formula & space group & theory & result \\
\hline
Zr4PtIn3 & P4/mmm & SevenNet-0 (machine-learned potential) & volume of the conventional unit cell 171.1 Å³; number of formula units Z 1 \\
MgZrAu & P63/mmc & r2SCAN & unit cell volume (Z = 2) 118.3 Å³; volume per atom 19.72 Å³ \\